Compound	Symmetry	Theory	Result
Ta2CSe2	No. 164	r2SCAN+rVV10	shear modulus 52.3 GPa; Young's modulus 127 GPa; Poisson ratio 0.21; density 10.2 g/cm³; hydrostatic bulk modulus 58.1 GPa
CaHg2Te3	No. 9	r2SCAN+rVV10	shear modulus 6 GPa; Young's modulus 18 GPa